Computed values

formula; symmetry; functional; DOS(E_F) (with SOC) [per eV per atom]
ZrTeS; R3m; r2SCAN+rVV10; 0.12